According to DFT-PBEsol, MgSnO3 (space group R32) has a cell volume (hexagonal axes, 30 atoms) of 339.4 Å³.
According to DFT-HSE06, auric oxide (space group Fdd2, #43) has a cell volume of 531.6 Å³, a number of atoms in the cell of 40 and a volume per atom of 13.29 Å³.
At the SCAN level, AgPd(IO3)3 (space group P-1, #2) shows a cell volume (28 atoms) of 433.7 Å³.
According to EAM (force field), Pt4Au (space group C2/m, #12) has a cell volume of 155.1 Å³ and a number of formula units Z of 2.
According to r2SCAN-L, Ba2ScFeO6 (space group Fm-3m, #225) (remark: not the ground state) has a cell volume of 512.9 Å³, a number of formula units Z of 4 and a volume per atom of 12.82 Å³.
According to DFT-r2SCAN, NiHf2S4 (space group P-1) has a cell volume of 264.3 Å³ and a number of formula units Z of 2.
According to DFT-PBEsol, CaPt5 (space group P6/mmm) has a cell volume of 107.3 Å³, a number of atoms in the cell of 6 and a volume per atom of 17.88 Å³.
At the r2SCAN+U+rVV10 level, TlAgFeBr4 (space group I-4, #82) shows a cell volume (Z = 2) of 459.6 Å³ and a volume per atom of 32.83 Å³.
According to DFT-r2SCAN, InGa2Al3As6 (space group P3m1, #156) has a cell volume (12 atoms) of 284.6 Å³.
At the DFT-PBEsol level, ScBeSi2 (space group I4/mmm, #139) shows a cell volume of 227.4 Å³ and a number of atoms in the cell of 16.
At the PET-OMat-S (machine-learned potential) level, Hg2SiGePAs3 (space group P1, #1) shows a cell volume of 199.5 Å³, a number of formula units Z of 1 and a volume per atom of 24.94 Å³.
According to TM, dizirconium silicide (space group P-62m, #189) has a cell volume (9 atoms) of 175.5 Å³.
At the r2SCAN+rVV10 level, Rb4Cd2WO2F10 (space group Pm, #6) shows a cell volume of 331.7 Å³, a number of atoms in the cell of 19 and a volume per atom of 17.46 Å³.
According to DFT-r2SCAN, Zr6Ga2Al (space group P-62m, #189) has a cell volume of 188.9 Å³ and a number of formula units Z of 1.
At the PET-MAD-S 1.6 (machine-learned potential) level, In3AlP2N2 (space group Cm) shows a cell volume of 604.8 Å³ and a number of atoms in the cell of 32.
According to DFT-PBEsol, AlIn3P2Sb2 (space group Cm, #8) has a cell volume of 449.4 Å³ and a number of formula units Z of 2.